{"formula": "Na4LiAgAl2F12", "sg": "R3", "xc": "DFT (r2SCAN)", "magnetic moment [μB per formula unit]": 0.00}
{"formula": "hexagonal MoTa₂KSi₆N₁₂", "sg": "P6̄2m", "xc": "DFT (r2SCAN)", "magnetic moment [μB per formula unit]": 0.00}
{"formula": "SrEuTi2O6", "sg": "I-42m", "xc": "AM05+U", "remark": "another spin order may be lower", "magnetic moment [μB per formula unit]": 7.0}
{"formula": "hexagonal Al₃La₄", "sg": "P6/mmm", "xc": "DFT (r2SCAN)", "magnetic moment [μB per formula unit]": 0.00}
{"formula": "Mg2Pd5Pt4", "sg": "P-1", "xc": "DFT (r2SCAN)", "magnetic moment [μB per formula unit]": 0.00}
{"formula": "orthorhombic Ga₂₂ZnZrAs₂₄", "sg": "Imm2", "xc": "DFT (r2SCAN)", "magnetic moment [μB per formula unit]": 0.00}
{"formula": "rhombohedral Ti₂GeMoP₆O₂₄", "sg": "R3", "xc": "r2SCAN+U+rVV10", "magnetic moment [μB per formula unit]": 0.00}
{"formula": "monoclinic RuGa₅O₄", "sg": "C2/m", "xc": "DFT (r2SCAN)", "magnetic moment [μB per formula unit]": 0.00}
{"formula": "orthorhombic CrSmO₃", "sg": "Imma", "xc": "DFT-PBE", "remark": "4f moments left out", "magnetic moment [μB per formula unit]": 0.00}
{"formula": "trigonal CrPdSe₃", "sg": "P3̄", "xc": "r2SCAN+rVV10", "magnetic moment [μB per formula unit]": 0.00}
{"formula": "rhombohedral MoV₂TiO₆", "sg": "R3", "xc": "MS-PBEl", "remark": "doubtful; other calculations of this phase find no net moment", "magnetic moment [μB per formula unit]": 2.03}
{"formula": "rhombohedral RhLaF₆", "sg": "R3̄", "xc": "DFT (r2SCAN)", "magnetic moment [μB per formula unit]": 0.00}
{"formula": "trigonal Cu₂UAs₂", "sg": "P3̄m1", "xc": "DFT-PBEsol", "remark": "other calculations of this phase find no net moment", "magnetic moment [μB per formula unit]": 2.0}
{"formula": "tetragonal Al₂CoRh", "sg": "P4/mmm", "xc": "DFT-PBE", "magnetic moment [μB per formula unit]": 0.26}
{"formula": "monoclinic Ti₇HfMg₁₆O₃₂", "sg": "C2", "xc": "r2SCANh", "magnetic moment [μB per formula unit]": 0.00}
{"formula": "tetragonal Cr₂CuScS₄", "sg": "P4/mmm", "xc": "hybrid DFT (HSE06)", "magnetic moment [μB per formula unit]": 0.00}